Calculated properties

[MACE-MPA-0 (machine-learned potential)] CsAu3O2 (P-3m1) (remark: doubtful: it relaxed to a cell whose proportions differ from the given one's by over 8%): unit-cell volume = 174.6 Å³, number of formula units Z = 1
[MACE-MPA-0 (machine-learned potential)] Zn3TeO2 (Cmc21): unit-cell volume (24 atoms) = 392.2 Å³, volume per atom = 16.34 Å³
[r2SCAN+rVV10] As2S5 (Fdd2): unit-cell volume (Z = 8) = 1542 Å³
[DFT-LDA] CaRuCoAs2 (I-4m2): unit-cell volume (Z = 2) = 164.0 Å³, volume per atom = 16.40 Å³
[SevenNet-l3i5 (machine-learned potential)] Ba3Mg2As4 (C2/m): unit-cell volume (18 atoms) = 546.8 Å³, volume per atom = 30.38 Å³
[TM] wurtzite AlSb (P63mc): unit-cell volume = 115.9 Å³, number of formula units Z = 2, volume per atom = 28.97 Å³
[GGA-PBEsol] rock-salt AlAs (Fm-3m): unit-cell volume (8 atoms) = 144.5 Å³
[MACE-MPA-0 (machine-learned potential)] PtBi2 (I4/mmm): unit-cell volume = 155.0 Å³, number of atoms in the cell = 6, volume per atom = 25.83 Å³